According to DFT-r2SCAN, the hafnium tantalum antimonide HfTaSb (Pnma) has a magnetic moment of 0.00 μB per formula unit.
According to r2SCAN+U, ScAlCrTiO6 (P1) has a total spin moment of 0.00 μB per formula unit.
At the DFT-r2SCAN level, MgMn3SeSTe2 (Cm) (remark: another spin order may be lower) shows a magnetic moment of 15.00 μB/formula unit.
At the rVV10+SOC level, VPt3S3Se5 (P3m1) (remark: another spin order may be lower) shows a net magnetic moment of 1.16 μB per formula unit.
At the DFT (LDA) level, intermetallic CoNiAgCu (Pmm2) (remark: another spin order may be lower) shows a total spin moment of 1.99 μB per formula unit.
According to PBEsol+SOC, the magnesium molybdenum selenide MgMo2Se4 (Fd-3m) (remark: not the ground state) has a net magnetic moment of 5.65 μB per formula unit.
At the DFT-r2SCAN level, wurtzite-stannite Cu2HgSiSe4 shows a M_tot per f.u. of 0.00 Bohr magnetons.
At the DFT-r2SCAN level, intermetallic Y5Sn3 (P6_3/mcm) shows a magnetic moment of 0.4 μB/formula unit.
According to r2SCAN+rVV10, RbAg2NbS4 (Pma2) has a magnetic moment per formula unit of 0.00 μB.
According to DFT-r2SCAN, the silver mercury vanadium oxide AgHgVO4 (C2/c) has a net moment of 0.00 μB/formula unit.
At the DFT-r2SCAN level, Sc4CoAl3 (P4/mmm) shows a total magnetic moment of 0.71 μB per formula unit.
According to DFT-PBE, CsTbSe2 (P63/mmc) (remark: 4f moments left out) has a M_tot per f.u. of 0.00 Bohr magnetons.